Formula & Symmetry & Functional & R2SCAN gap with the coupling [eV] \\
\hline
Ag$_2$SrGeF$_8$ & P2/m & r²SCAN + spin-orbit coupling & 2.15 \\
Sn$_2$CaTe$_3$ & Immm & r²SCAN + spin-orbit coupling & 0.60 \\
SnRb$_2$Br$_2$Cl$_4$ & I4/mmm & r²SCAN + spin-orbit coupling & 2.23 \\
C5H7N3O2 & P-1 & r²SCAN + spin-orbit coupling & 4.28 \\
AcSbOS$_2$ & P4/nmm & r²SCAN + spin-orbit coupling & 0.35 \\
Fr2NiP2 & Cmcm & r²SCAN + spin-orbit coupling & 0.69 \\
KMg$_3$AlSi$_3$O$_{12}$H$_2$ & P1 & r²SCAN + spin-orbit coupling & 5.03 \\
Ba$_2$GeSb$_4$S$_{10}$ & P4$_2$/mbc & r²SCAN + spin-orbit coupling & 1.42 \\
MoWSe$_3$S & P3m1 & r²SCAN + spin-orbit coupling & 0.29 \\
SnCsF$_5$ & P4/mmm & r²SCAN + spin-orbit coupling & 5.66 \\